## ScCrTeO6 in P-31c
r²SCAN+U results
total magnetic moment: 0.00 μB per formula unit